Calculated properties

* UNiBa2O6 [Fm-3m]: r2SCAN+U heat of formation -2.9 eV per atom
* PdNbS3 [Pm]: r2SCAN+rVV10 mass per unit volume 5.23 g cm⁻³, energy above the convex hull of competing phases 27 meV per atom, cohesive energy of the solid 5.00 eV per atom, total density of states (TDOS) at EF 0.15 per eV per atom
* chromium(III) chloride (CrCl3) [C2/m]: r2SCAN + spin-orbit coupling μ₀M_spin 0.39 T; vs expt.: CrCl3 (phase not stated): saturation magnetisation 0.388 T
* GaZrSi [Cmcm]: DFT-r2SCAN NN Si–Si separation 2.51 angstrom, NN Ga–Ga separation 2.67 angstrom, closest Zr–Si contact distance 2.73 angstrom